| Crystal | Symmetry | Method | Orientation-averaged ρλ product [10⁻¹⁶ Ω m²] | ab-plane ρ × λ [10⁻¹⁶ Ω m²] | c-axis resistivity–mean free path product [10⁻¹⁶ Ω m²] | Polycrystalline Poisson's ratio ν (Hill average) | Polycrystalline P-wave velocity [km/s] | Shear sound speed (polycrystalline) [km/s] |
|---|---|---|---|---|---|---|---|---|
| HfWN | P3m1 | PBEsol | 13.13 | 13.50 | 12.46 | 0.276 | 5.359 | 2.979 |